Crystal, Space group, Functional, Remark, Result, expt.
Tl3CrS3, "P21/m, no. 11", r2SCAN+rVV10, -, hull distance 10 meV/atom; crystal binding energy relative to isolated atoms 3.52 eV/atom; theoretical density 7.55 g/cm^3; DFT+SOC formation energy -0.609 eV/atom, -
Cd2MnPaO6, "P-1, no. 2", r2SCAN+U, -, hull distance 83 meV/atom; theoretical density 7.57 g/cm^3; DFT+SOC formation energy -2.384 eV/atom, -
K2TlCdCl5, Immm, r2SCAN+rVV10, -, hull distance 57 meV/atom; crystal binding energy relative to isolated atoms 3.08 eV/atom; theoretical density 3.55 g/cm^3; DFT+SOC formation energy -1.711 eV/atom, -
In2Cr2TiS6, "C2/m, no. 12", r²SCAN, -, hull distance 58 meV/atom; crystal binding energy relative to isolated atoms 4.09 eV/atom; theoretical density 4.09 g/cm^3, -
MnAl2Te4, "Fd-3m, no. 227", r2SCAN+rVV10, -, hull distance 61 meV/atom; crystal binding energy relative to isolated atoms 3.48 eV/atom; theoretical density 5.26 g/cm^3; DFT+SOC formation energy -0.479 eV/atom, -
K3Y3TeS8, "R-3m, no. 166", r2SCAN+rVV10, -, hull distance 12 meV/atom; crystal binding energy relative to isolated atoms 4.61 eV/atom; theoretical density 3.16 g/cm^3; DFT+SOC formation energy -1.750 eV/atom, -
RbLuTe4, P4/nbm, r2SCAN+rVV10, -, hull distance 11 meV/atom; crystal binding energy relative to isolated atoms 3.61 eV/atom; theoretical density 6.24 g/cm^3; DFT+SOC formation energy -1.024 eV/atom, -
Pb4O2SBr2, "C2/m, no. 12", r2SCAN+rVV10, -, hull distance 5 meV/atom; crystal binding energy relative to isolated atoms 3.81 eV/atom; theoretical density 7.70 g/cm^3; DFT+SOC formation energy -1.008 eV/atom, -
Cs4Pb3Cl10, "I4/mmm, no. 139", r2SCAN+rVV10, -, hull distance 25 meV/atom; crystal binding energy relative to isolated atoms 3.37 eV/atom; theoretical density 4.03 g/cm^3; DFT+SOC formation energy -1.819 eV/atom, -
Co5AlO8, "R-3m, no. 166", r2SCAN+U, -, hull distance 0.0 meV/atom; theoretical density 5.64 g/cm^3, -
PbTm2S4, "Pnma, no. 62", r²SCAN, 4f levels left out, hull distance 0.0 meV/atom; theoretical density 6.71 g/cm^3; DFT+SOC formation energy -1.880 eV/atom, -
Fr2PoCl6, Fm-3m, r2SCAN+rVV10, -, hull distance 0.0 meV/atom; theoretical density 4.87 g/cm^3; DFT+SOC formation energy -1.612 eV/atom, -
Ba3Fe2TiO9, "P63mc, no. 186", r2SCAN+U, -, hull distance 10 meV/atom; theoretical density 6.07 g/cm^3, -
C7H4BClF3KO, "P21/c, no. 14", r2SCAN+rVV10, -, hull distance 260 meV/atom; crystal binding energy relative to isolated atoms 5.23 eV/atom; theoretical density 1.88 g/cm^3, -
U2AuSb4, P-4m2, r2SCAN+rVV10, -, hull distance 0.0 meV/atom; crystal binding energy relative to isolated atoms 4.38 eV/atom; theoretical density 10.38 g/cm^3, -
KNaMnSi4O10, "P-1, no. 2", r2SCAN+U, -, hull distance 0.0 meV/atom; theoretical density 2.73 g/cm^3, "density = 2.73 g/cm³ (manaksite, measured specific gravity)"